CsGe3VO9 in P-6c2
functional: PBE+U
volume of the conventional unit cell: 443.5 Å³
number of atoms in the cell: 28

Mg₂HgTe₃ in P3m1
functional: r2SCAN+rVV10
unit cell volume (Z = 1): 203.0 Å³

YHBrI in P3̄m1
functional: HSE06+D3
conventional cell volume: 198.3 Å³
number of atoms in the cell: 8

ScWF6 in Fm-3m
functional: vdW-DF-cx
unit-cell volume (Z = 4): 534.6 Å³

InGa2B2P5 in R3m
functional: BEEF-vdW
unit-cell volume (hexagonal axes): 545.6 Å³
number of formula units Z: 3

SnTaNbO₆ in Cm
functional: hybrid DFT (HSE06)
unit-cell volume: 271.1 Å³
number of atoms in the cell: 18
volume per atom: 15.06 Å³

LaAlO3 in P3m1
functional: WC
remark: doubtful: it relaxed to a cell whose proportions differ from the given one's by over 8%
cell volume (Z = 1): 64.45 Å³

IrPt₂ in P3̄m1
functional: DFT (PBEsol)
unit cell volume: 44.11 Å³
number of atoms in the cell: 3